| Compound | Symmetry | Functional | Result |
|---|---|---|---|
| ZrTi5Rh6 | #65 | DFT-r2SCAN | site-resolved magnetic moment (Zr) 0.11 Bohr magnetons |
| CrMnRu | #74 | DFT-r2SCAN | site-resolved magnetic moment (Cr) -1.16 Bohr magnetons; site-resolved magnetic moment (Mn) 1.96 Bohr magnetons; site-resolved magnetic moment (Ru) -0.17 Bohr magnetons |
| CoCuAs | #129 | DFT-r2SCAN | site-resolved magnetic moment (Co) 0.61 Bohr magnetons |
| VFeNiRh | Pmmm | DFT-r2SCAN | site-resolved magnetic moment (V) -1.46 Bohr magnetons; site-resolved magnetic moment (Fe) 2.88 Bohr magnetons; site-resolved magnetic moment (Ni) 0.39 Bohr magnetons; site-resolved magnetic moment (Rh) 0.35 Bohr magnetons |